DFT results

compound, symmetry, functional, reflectance (450 nm) [%], reflectance (550 nm) [%], reflectance (633 nm) [%], reflectance (650 nm) [%]
CaAu₁₀Ga₂, "Fmmm, orthorhombic", r2SCAN, 61, 75, 75, 75
Pd₂Ag₄Au₃, "C2/m, monoclinic", r2SCAN, 53, 58, 63, 65
Fe₂Co₃Ge, "P3̄m1, trigonal", r2SCAN, 52, 54, 60, 62
Sr₂Ag₃Zn₂, "C2/m, monoclinic", r2SCAN, 55, 60, 65, 66
La₅PdGa₂, "Pbam, orthorhombic", r2SCAN, 55, 59, 59, 59
Nb₂NiRh₃, "Cmmm, orthorhombic", r2SCAN, 64, 63, 62, 62
CoGe2, C2/m, r2SCAN, 50, 52, 52, 51
Cu₆Si, "R3̄m, rhombohedral", r2SCAN, 50, 54, 61, 67
Zr2TiBi, P4/mmm, r2SCAN, 52, 52, 52, 52
Pd₈Se, "P6̄2m, hexagonal", r2SCAN, 64, 64, 66, 68
CaNi₂GeAs, "I4mm, tetragonal", r2SCAN, 45, 37, 41, 40
Sc2Pd4GeSi, Amm2, r2SCAN, 48, 50, 49, 49
NaV₂Cl₆, "C2/m, monoclinic", r2SCAN+U, 10, 10, 9, 9
Y₃In₂Al₄, "C2/m, monoclinic", r2SCAN, 56, 53, 53, 54
RhPd₄In₅, "P4/mmm, tetragonal", r2SCAN, 41, 39, 53, 57
Mg₃Hf₂Zr₂, "Cmmm, orthorhombic", r2SCAN, 63, 68, 68, 68
TaPtCu, "Imm2, orthorhombic", r2SCAN, 48, 47, 52, 53
Ca₂Pd₂ZnAl, "Ibam, orthorhombic", r2SCAN, 59, 74, 76, 77
ScHfNi, "Pnma, orthorhombic", r2SCAN, 43, 44, 49, 50
Y4IrZn3, P4/mmm, r2SCAN, 46, 43, 54, 55
TiNb₁₄Al, "P4/mmm, tetragonal", r2SCAN, 54, 56, 65, 67
Hf2Zn2In, Cmmm, r2SCAN, 52, 51, 52, 52
Au2TiAl, Fm-3m, r2SCAN, 57, 40, 40, 41
HfGaGe, "Cmcm, orthorhombic", r2SCAN, 56, 51, 49, 48
YRuIrGe₂, "I4̄m2, tetragonal", r2SCAN, 40, 45, 46, 46
Ir₅In₂B₄, "Cm, monoclinic", r2SCAN, 46, 47, 46, 47
Pd₅Si, "C2/m, monoclinic", r2SCAN, 51, 56, 61, 62
BaRh₂In₂, "Fddd, orthorhombic", r2SCAN, 48, 52, 54, 55
CuSn₂, "I4/mcm, tetragonal", r2SCAN, 80, 82, 81, 81
YPd₅P, "P4/mmm, tetragonal", r2SCAN, 52, 60, 57, 56
HfTi₂InC, "P4/mmm, tetragonal", r2SCAN, 56, 50, 45, 44
CaLa₃Bi₄, "Pm3̄m, cubic", r2SCAN+rVV10, 38, 32, 32, 32